Calculated properties

Crystal	Space group	Theory	Result
Al	Fm-3m	PBE	volume of the unit cell (4 atoms) 65.60 Å³
AuHoS2	P3m1	r2SCAN+rVV10	volume of the unit cell 88.68 Å³; number of formula units Z 1
CSi6Sn	Pmm2	LDA	unit-cell volume (Z = 1) 142.5 Å³
CsIrLaO4	I4mm	SevenNet-l3i5 (machine-learned potential)	unit cell volume (Z = 2) 216.8 Å³
Y3ScAl4O12	Pm	r2SCAN	unit cell volume (Z = 1) 199.6 Å³; volume per atom 9.980 Å³
AlAsInP	Pmm2	PBEsol	cell volume 95.96 Å³; number of formula units Z 1; volume per atom 23.99 Å³
CoNb2O6	P42/mnm	MACE-MPA-0 (machine-learned potential)	unit cell volume (Z = 2) 214.6 Å³; volume per atom 11.92 Å³
CoPS	P21/c	LDA	cell volume V 154.0 Å³; number of formula units Z 4
ORb2Te	P31m	r2SCAN	cell volume V (Z = 6) 768.5 Å³; volume per atom 32.02 Å³
PdAgH	P4/mmm	r2SCAN	cell volume (Z = 1) 34.71 Å³
ClHORb2	P2_1/m	HSE06	unit cell volume 249.9 Å³; number of formula units Z 2
ThSc3	Pm-3m	LDA	cell volume 96.90 Å³; number of formula units Z 1
NdRbTe3Zn	Cmcm	PBE	conventional cell volume 899.0 Å³; number of atoms in the cell 24
Ca2Pt4Si3Ta	P-4m2	PET-OMat-S (machine-learned potential)	volume of the conventional unit cell (Z = 1) 182.9 Å³
SSeSn	Cm	PET-MAD-S 1.6+D3(BJ) (machine-learned potential)	unit cell volume 441.9 Å³; number of atoms in the cell 18
NaO2Ta	P-6m2	r2SCAN	unit cell volume (4 atoms) 43.56 Å³; volume per atom 10.89 Å³
PdCu2	C2/m	r2SCAN+D3(BJ)	unit cell volume 149.1 Å³; number of atoms in the cell 12
AuIn2	Fm-3m	WC	unit-cell volume (12 atoms) 284.9 Å³; volume per atom 23.74 Å³
CaMg3O12Si4	C2	r2SCAN+rVV10	unit cell volume 427.6 Å³; number of formula units Z 2
RbHoS2	R-3m	r2SCAN+rVV10	unit cell volume (hexagonal axes, 12 atoms) 318.7 Å³
CuNi11Sn2Te4	P4mm	PBEsol	volume of the unit cell 270.0 Å³; number of formula units Z 1; volume per atom 15.00 Å³
CGaGeV	P3m1	PBE	unit cell volume (Z = 1) 64.03 Å³
BGa4P5	R3m	GFN1-xTB (tight binding)	cell volume V (hexagonal axes, 30 atoms) 614.0 Å³
Ca2NbO4	Pbam	r2SCAN	conventional cell volume (14 atoms) 179.9 Å³